First-principles data

According to r2SCAN, ordered Ba<sub>1.5</sub>Ca<sub>0.5</sub>SbO<sub>3</sub> (P-3m1, no. 164) has a wavelength of the reflectance dip of 420 nm and a reflectance R(λ<sub>dip</sub>) of 11 %. According to r2SCAN, RhRuY<sub>2</sub> (P4/mmm, no. 123) has a wavelength of the reflectance dip of 420 nm and a reflectance R(λ<sub>dip</sub>) of 35 %. According to r2SCAN, HfTiPd4 (C2/m) has a wavelength of the reflectance dip of 690 nm and a reflectance R(λ<sub>dip</sub>) of 41 %. At the r2SCAN level, GaIn<sub>2</sub>Sr (Amm2, no. 38) shows a wavelength of the reflectance dip of 740 nm and a reflectance R(λ<sub>dip</sub>) of 59 %. At the r2SCAN level, Pt<sub>3</sub>Ta (P2<sub>1</sub>/m, no. 11) shows a wavelength of the reflectance dip of 560 nm and a reflectance R(λ<sub>dip</sub>) of 51 %. At the r2SCAN level, RhNi<sub>2</sub>CoSc<sub>4</sub> (R-3m, no. 166) shows a wavelength of the reflectance dip of 510 nm and a reflectance R(λ<sub>dip</sub>) of 37 %. According to r2SCAN, ZrNi4Ru (F-43m) has a wavelength of the reflectance dip of 420 nm and a reflectance R(λ<sub>dip</sub>) of 53 %. According to r2SCAN+rVV10, Pt<sub>2</sub>NiBa<sub>6</sub> (C2/m, no. 12) has a wavelength of the reflectance dip of 410 nm and a reflectance R(λ<sub>dip</sub>) of 23 %. At the r2SCAN level, IrBaGe<sub>2</sub> (Cmcm, no. 63) shows a wavelength of the reflectance dip of 400 nm and a reflectance R(λ<sub>dip</sub>) of 34 %. At the r2SCAN level, Tc<sub>8</sub>N (P-3m1, no. 164) shows a wavelength of the reflectance dip of 570 nm and a reflectance R(λ<sub>dip</sub>) of 59 %. According to r2SCAN, NbHf<sub>3</sub>Sc<sub>4</sub>N<sub>8</sub> (R-3m, no. 166) has a wavelength of the reflectance dip of 460 nm and a reflectance R(λ<sub>dip</sub>) of 8 %. At the r2SCAN+rVV10 level, Bi<sub>2</sub>MgLa (P4/mmm, no. 123) shows a wavelength of the reflectance dip of 560 nm and a reflectance R(λ<sub>dip</sub>) of 46 %. According to r2SCAN, Ru<sub>2</sub>CrMg (P4/mmm, no. 123) has a wavelength of the reflectance dip of 500 nm and a reflectance R(λ<sub>dip</sub>) of 60 %. According to r2SCAN, CuCaSb<sub>2</sub> (P4/nmm, no. 129) has a wavelength of the reflectance dip of 470 nm and a reflectance R(λ<sub>dip</sub>) of 20 %. At the r2SCAN level, AlRhLu (Pnma, no. 62) shows a wavelength of the reflectance dip of 560 nm and a reflectance R(λ<sub>dip</sub>) of 50 %. At the r2SCAN level, RuCo<sub>4</sub>Sc<sub>5</sub> (P4/mmm, no. 123) shows a wavelength of the reflectance dip of 390 nm and a reflectance R(λ<sub>dip</sub>) of 45 %. At the r2SCAN level, Sn<sub>2</sub>CuPdSr (I-4m2, no. 119) shows a wavelength of the reflectance dip of 520 nm and a reflectance R(λ<sub>dip</sub>) of 39 %. According to r2SCAN, SnGa<sub>2</sub>Pd<sub>5</sub> (I4/mcm, no. 140) has a wavelength of the reflectance dip of 740 nm and a reflectance R(λ<sub>dip</sub>) of 48 %. At the r2SCAN level, Pt<sub>2</sub>CaSr<sub>2</sub> (P4/mbm, no. 127) shows a wavelength of the reflectance dip of 410 nm and a reflectance R(λ<sub>dip</sub>) of 36 %. According to r2SCAN, Al<sub>8</sub>Ca<sub>3</sub> (Immm, no. 71) has a wavelength of the reflectance dip of 610 nm and a reflectance R(λ<sub>dip</sub>) of 55 %. At the r2SCAN level, Ag3Al4 (R3m) shows a wavelength of the reflectance dip of 610 nm and a reflectance R(λ<sub>dip</sub>) of 80 %. At the r2SCAN level, Ga<sub>6</sub>YCa<sub>2</sub> (P6/mmm, no. 191) shows a wavelength of the reflectance dip of 460 nm and a reflectance R(λ<sub>dip</sub>) of 36 %. According to r2SCAN, SnAuLa (P6<sub>3</sub>mc, no. 186) has a wavelength of the reflectance dip of 510 nm and a reflectance R(λ<sub>dip</sub>) of 47 %. At the r2SCAN level, Mo<sub>5</sub>W<sub>4</sub>Zr (P4/mmm, no. 123) shows a wavelength of the reflectance dip of 480 nm and a reflectance R(λ<sub>dip</sub>) of 52 %.